Simulation summary

r2SCAN with HSE06 band edges predicts that Tb<sub>Y</sub> in triclinic Y<sub>2</sub>MoO<sub>3</sub>(SeO<sub>3</sub>)<sub>3</sub> (P-1, no. 2) (most favourable growth environment for this defect, position 2i, (x, y, z) = (0.27, 0.36, 0.49)) (remark: Its formation energy is below zero at every Fermi level, so either the crystal takes up this defect in bulk, or a competing phase that would limit it isn't listed) has an E<sub>form</sub> (E<sub>F</sub> at midgap) of -0.16 eV.

r2SCAN with HSE06 band edges predicts that V<sub>Mg</sub> in cubic Mg<sub>6</sub>TiO<sub>8</sub> (Fm-3m, no. 225) (under the most favorable growth conditions for the defect) has an E<sub>form</sub> (E<sub>F</sub> at midgap) of 1.22 eV.

r2SCAN with HSE06 band edges predicts that V<sub>O</sub> in monoclinic Sr<sub>2</sub>Bi<sub>2</sub>O<sub>5</sub> (P2<sub>1</sub>/m, no. 11) (defect at 4f (0.17, 0.51, 0.41), synthesis conditions under which it forms most readily) (remark: further charges may be stable) has an E<sub>form</sub> (E<sub>F</sub> at midgap) of 0.91 eV.

r2SCAN+rVV10 with HSE06 band edges predicts that Li<sub>Sr</sub> in orthorhombic Sr<sub>2</sub>YAlTe<sub>5</sub> (Cmc2<sub>1</sub>, no. 36) (Wyck. 4a, frac. coords. 0 0.12 0.36, most defect-favoring growth limit) has an E<sub>form</sub> (E<sub>F</sub> at midgap) of 0.55 eV.

r2SCAN+rVV10 with HSE06 band edges gives Mg<sub>Nd</sub> in rhombohedral KNdS<sub>2</sub> (R-3m, no. 166) (under the most favorable growth conditions for the defect) (remark: further charges may be stable) an E<sub>form</sub> (E<sub>F</sub> at midgap) of 0.58 eV.

r2SCAN with HSE06 band edges gives V<sub>S</sub> in cubic MgZn<sub>3</sub>S<sub>4</sub> (P-43m, no. 215) (under the most favorable growth conditions for the defect) an E<sub>form</sub> (E<sub>F</sub> at midgap) of 2.15 eV.

r2SCAN with HSE06 band edges predicts that F<sub>S</sub> in rhombohedral Co<sub>3</sub>InSnS<sub>2</sub> (R-3m, no. 166) (under the most favorable growth conditions for the defect) (remark: further charges may be stable) has an E<sub>form</sub> (E<sub>F</sub> at midgap) of 1.76 eV.

r2SCAN with HSE06 band edges predicts that Sb<sub>Ge</sub> in hexagonal BaGeSi<sub>3</sub>O<sub>9</sub> (P-6c2, no. 188) (under the most favorable growth conditions for the defect) has an E<sub>form</sub> (E<sub>F</sub> at midgap) of -0.05 eV.

r2SCAN+rVV10 with HSE06 band edges gives V<sub>Zn</sub> in cubic Zn<sub>4</sub>Te<sub>3</sub>Se (P-43m, no. 215) (under the most favorable growth conditions for the defect) an E<sub>form</sub> (E<sub>F</sub> at midgap) of 0.65 eV.

r2SCAN with HSE06 band edges gives P<sub>As</sub> in triclinic FeSi<sub>4</sub>As<sub>4</sub> (P1, no. 1) (Wyck. 1a, frac. coords. 0.76 0.66 0.57, most defect-favoring growth limit) an E<sub>form</sub> (E<sub>F</sub> at midgap) of -0.10 eV.

r2SCAN with HSE06 band edges gives Mg vacancy in La2MgNiO6 (R-3) (in the growth that favours it most) an E<sub>form</sub> (E<sub>F</sub> at midgap) of 2.09 eV.

r2SCAN with HSE06 band edges gives Al<sub>Zn</sub> in rhombohedral ZnInPS (R3m, no. 160) (under the most favorable growth conditions for the defect) an E<sub>form</sub> (E<sub>F</sub> at midgap) of 0.10 eV.

r2SCAN with HSE06 band edges predicts that Li<sub>Zn</sub> in stannite-type copper zinc tin sulphide (under the most favorable growth conditions for the defect) (remark: further charges may be stable) has an E<sub>form</sub> (E<sub>F</sub> at midgap) of 0.26 eV.

r2SCAN+rVV10 with HSE06 band edges gives Se<sub>i</sub> in tetragonal Ga<sub>2</sub>TeSe<sub>2</sub> (I4<sub>1</sub>md, no. 109) (under the most favorable growth conditions for the defect) (remark: further charges may be stable) an E<sub>form</sub> (E<sub>F</sub> at midgap) of 1.04 eV.

r2SCAN with HSE06 band edges gives V<sub>S</sub> in chalcopyrite silver gallium disulfide (under the most favorable growth conditions for the defect) an E<sub>form</sub> (E<sub>F</sub> at midgap) of 1.56 eV.

r2SCAN with HSE06 band edges predicts that Zr<sub>Lu</sub> in tetragonal LuTaO<sub>4</sub> (lutetium orthotantalate) (I4<sub>1</sub>/a, no. 88) (under the most favorable growth conditions for the defect) has an E<sub>form</sub> (E<sub>F</sub> at midgap) of -1.11 eV.

r2SCAN+rVV10 with HSE06 band edges predicts that V<sub>Au</sub> in orthorhombic Au<sub>2</sub>O(SeO<sub>3</sub>)<sub>2</sub> (Pba2, no. 32) (chemical potential limit: equilibrium with host decomposition phases) (remark: further charges may be stable) has an E<sub>form</sub> (E<sub>F</sub> at midgap) of 3.18 eV.

r2SCAN with HSE06 band edges predicts that F<sub>O</sub> in triclinic Ba<sub>3</sub>Al<sub>4</sub>O<sub>9</sub> (P-1, no. 2) (most favourable growth environment for this defect, position 2i, (x, y, z) = (0.04, 0.79, 0.37)) (remark: further charges may be stable) has an E<sub>form</sub> (E<sub>F</sub> at midgap) of -0.67 eV.

r2SCAN with HSE06 band edges gives Pb<sub>Bi</sub> in trigonal Bi<sub>2</sub>In<sub>4</sub>S<sub>9</sub> (P-3c1, no. 165) (under the most favorable growth conditions for the defect) an E<sub>form</sub> (E<sub>F</sub> at midgap) of 0.34 eV.

r2SCAN+rVV10 with HSE06 band edges predicts that Te on Se's site in HgCd2Te2Se (Cmc21) (in the growth that favours it most) has an E<sub>form</sub> (E<sub>F</sub> at midgap) of -0.09 eV.

r2SCAN with HSE06 band edges predicts that Mg<sub>Ga</sub> in orthorhombic CaGa<sub>2</sub>Se<sub>4</sub> (calcium selenogallate) (Fddd, no. 70) (32h site at (0.08, 0.3, 0.25), under the most favorable growth conditions for the defect) (remark: further charges may be stable) has an E<sub>form</sub> (E<sub>F</sub> at midgap) of 0.26 eV.

r2SCAN with HSE06 band edges gives Mg<sub>Al</sub> in monoclinic Ba<sub>6</sub>Sc<sub>2</sub>Al<sub>4</sub>O<sub>15</sub> (P2/c, no. 13) (4g site at (0.25, 0.25, 0.05), under growth conditions most favorable to the defect) (remark: further charges may be stable) an E<sub>form</sub> (E<sub>F</sub> at midgap) of -0.44 eV.

r2SCAN with HSE06 band edges gives Si<sub>B</sub> in hexagonal Mg<sub>3</sub>BN<sub>3</sub> (magnesium boronitride) (P6<sub>3</sub>/mmc, no. 194) (under the most favorable growth conditions for the defect) an E<sub>form</sub> (E<sub>F</sub> at midgap) of 3.28 eV.

r2SCAN+rVV10 with HSE06 band edges predicts that a praseodymium-for-silver substitution in Rb2AgAs3Se6 (P21/c) (under the most favorable growth conditions for the defect) (remark: further charges may be stable) has an E<sub>form</sub> (E<sub>F</sub> at midgap) of 1.87 eV.